cubic perovskite RbUO3 | SevenNet-l3i5 (machine-learned potential) | unit cell volume (Z = 1): 82.98 Å³ | volume per atom: 16.60 Å³
monoclinic PtSn2 in P2_1/c, #14 | r²SCAN | unit cell volume: 279.4 Å³ | number of atoms in the cell: 12 | volume per atom: 23.28 Å³
tetragonal Zr6Co2Cu in I4/mcm, #140 | r²SCAN | unit cell volume (36 atoms): 665.3 Å³ | volume per atom: 18.48 Å³
LiCuIn2TeSe3 in Cm | HSE | unit cell volume: 430.4 Å³ | number of formula units Z: 2
hexagonal Cd2ZnS3 in P6_3mc, #186 | DFT-LDA | unit cell volume (Z = 2): 268.9 Å³
tetragonal ordered Mg0.5Zn0.5SiP2 in I-4, #82 | r²SCAN | unit cell volume (16 atoms): 317.9 Å³
HfVF6 in I4/mmm | r²SCAN | unit cell volume (16 atoms): 266.1 Å³ | volume per atom: 16.63 Å³
NbVNi6 in Pmm2 | r²SCAN | unit cell volume: 91.89 Å³ | number of atoms in the cell: 8
RuPt3 in Pmmm | PET-MAD-S 1.6 (machine-learned potential) | unit cell volume (4 atoms): 59.19 Å³
tetragonal LiAgI2 in I-42d, #122 | r2SCAN+rVV10 | unit cell volume: 530.2 Å³ | number of formula units Z: 4 | volume per atom: 33.14 Å³
ζ-Nb2O5 | GGA-PBEsol | unit cell volume: 335.4 Å³ | number of formula units Z: 4
CrO2Cl2 in Fmm2 | GGA-PBE | unit cell volume: 659.4 Å³ | number of formula units Z: 4